Computed values

CaSc3Pt4 (space group P4/mmm) by DFT (r2SCAN) => enthalpy of formation -1.20 eV atom⁻¹
Li8PbO6 (octalithium plumbate) (space group R-3) by DFT (r2SCAN) => constant-volume specific heat capacity at 298 K 0.771 kJ/(kg K)
Y2Zn2Ga (space group C2/m) by DFT (r2SCAN) => Y 4d partial density of states at the Fermi level per eV per Y atom 1.19, Zn 3d partial density of states at the Fermi level per eV per Zn atom 0.016, Ga 4s partial density of states at the Fermi level per eV per Ga atom 0.017, Ga 4p partial density of states at the Fermi level per eV per Ga atom 0.33
(11-20) Ti3Se4 surface (space group P6_3/m), terminated by a half layer of Se over Ti by DFT (r2SCAN) => E_vac − EF 4.59 eV
Y2BiPaO8 (space group P2/m) by DFT (r2SCAN) => energy above the ground-state hull 77 meV per atom, crystal binding energy relative to isolated atoms 6.34 eV atom⁻¹, density 7.96 g/cm³, heat of formation with spin-orbit effects included -3.005 eV atom⁻¹
Hf2ZrNbN4 (space group P-6m2) by PET-MAD-S 1.6 (machine-learned potential) => average volume per atom 11.4 Å^3/atom
K2TlVSe4 (space group I-42m) by DFT (r2SCAN) => lowest zone-center optical phonon frequency (negative if imaginary) 41.93 1/cm, one-third of the trace of the high-frequency dielectric tensor 5.776, long-wavelength refractive index n∞ averaged over polarisation directions 2.403
NaLiRuNbO6 (space group Pc) by DFT (r2SCAN) => density 4.91 g/cm³, energy relative to competing phases 50 meV per atom, crystal binding energy relative to isolated atoms 5.30 eV atom⁻¹
LiV3O4 (space group R-3m) by DFT (r2SCAN) => max. atomic moment 2.01 Bohr magnetons, μ_0M_s 0.00 T, magnitude of the spin polarization at the Fermi level 0.00 %, energy advantage of parallel spin alignment over the best alternative arrangement -231 meV per magnetic atom
Sb2XeF12 (space group P21) by hybrid DFT (HSE06) => computed smallest direct gap 4.69 eV, computed band-gap energy (incl. SOC) 4.42 eV, computed lowest direct bandgap including spin-orbit interaction 4.44 eV
Zr2NiPtCu2In2 (space group P-4m2) by DFT (r2SCAN) => Zr 4d electron count per atom (filled states) 3.2, Zr 4d-band center vs. EF (occupied states) -2.49 eV, Ni 3d electron count per atom (filled states) 8.9, Ni 3d-band center vs. EF (occupied states) -1.77 eV, Pt 5d electron count per atom (filled states) 8.9, Pt 5d-band center vs. EF (occupied states) -3.72 eV
RbSrNbO4 (space group P21/m) by DFT (r2SCAN) => principal EFG component Vzz at the Rb site -4.97 ×10²¹ V/m², (Vxx − Vyy)/Vzz at the Rb site 0.23, magnitude of the Rb quadrupole coupling constant 16.0 MHz, highest Rb NQR frequency 8.09 MHz, principal EFG component Vzz at the Sr site 2.75 ×10²¹ V/m², (Vxx − Vyy)/Vzz at the Sr site 0.80